crystal; space group; theory; maximum ρλ over the transport axes [×10⁻¹⁶ Ω m²]
Mn2Pd8As; No. 123; DFT-r2SCAN; 45.7
SrPdAl; No. 129; DFT-r2SCAN; 39.7
Nb2Ni3Pt4; No. 12; DFT-r2SCAN; 24.6
La3Ni2Ir7; No. 166; DFT-r2SCAN; 17.9